DFT results

* Sr4AlBi4 [P42/nmc]: r²SCAN+rVV10 ΔE_hull 38 meV/atom, E_coh 3.31 eV/atom, density of states at the Fermi level 0.49 per eV per atom, band-structure Sommerfeld coefficient γ_band 10.35 mJ/(mol K²), volumetric mass density 6.14 g/cm3, formation energy with SOC -0.907 eV/atom
* InPtMg5 [P4/mmm]: r²SCAN ΔE_hull 1 meV/atom, E_coh 2.78 eV/atom, density of states at the Fermi level 0.33 per eV per atom, band-structure Sommerfeld coefficient γ_band 5.53 mJ/(mol K²), volumetric mass density 4.88 g/cm3, formation energy with SOC -0.398 eV/atom
* TiTaMnPt [F-43m]: PBEsol+DMFT Sommerfeld constant 15.432 mJ/(mol K²)
* Fe2Pd9In [P4/mmm]: r²SCAN ΔE_hull 12 meV/atom, E_coh 4.31 eV/atom, density of states at the Fermi level 0.53 per eV per atom, band-structure Sommerfeld coefficient γ_band 15.0 mJ/(mol K²), volumetric mass density 10.99 g/cm3
* CoIrPt8 [P4/m]: PBEsol+DMFT Sommerfeld constant 78.97 mJ/(mol K²)
* Rh4YCa2Sb3 [P-4m2]: r²SCAN ΔE_hull 66 meV/atom, E_coh 4.61 eV/atom, density of states at the Fermi level 0.44 per eV per atom, band-structure Sommerfeld coefficient γ_band 10.4 mJ/(mol K²), volumetric mass density 7.25 g/cm3, formation energy with SOC -0.835 eV/atom
* Mg5CdS6 [C2/m]: r²SCAN C_V at 50 K 47 J/(mol K), C_V at 100 K 151 J/(mol K), C_V at 200 K 245 J/(mol K), C_V at 298 K 272 J/(mol K), C_V at 600 K 293 J/(mol K), C_V at 1000 K 296 J/(mol K)
* Al3Zn2La3 [Cmcm]: r²SCAN ΔE_hull 23 meV/atom, E_coh 3.64 eV/atom, density of states at the Fermi level 0.35 per eV per atom, band-structure Sommerfeld coefficient γ_band 6.64 mJ/(mol K²), volumetric mass density 5.30 g/cm3
* NiFeYP2 [I-4m2]: r²SCAN ΔE_hull 41 meV/atom, E_coh 5.03 eV/atom, density of states at the Fermi level 0.34 per eV per atom, band-structure Sommerfeld coefficient γ_band 3.95 mJ/(mol K²), volumetric mass density 6.26 g/cm3
* MnCrCaP2 [I-4m2]: PBEsol+DMFT Sommerfeld constant 47.290 mJ/(mol K²)
* AlZn7La2 [P-4m2]: r²SCAN ΔE_hull 5 meV/atom, E_coh 2.58 eV/atom, density of states at the Fermi level 0.56 per eV per atom, band-structure Sommerfeld coefficient γ_band 13.2 mJ/(mol K²), volumetric mass density 6.50 g/cm3
* AlCo2Nd2 [Immm], at 10 GPa: PBEsol+DMFT Sommerfeld constant 11.015 mJ/(mol K²)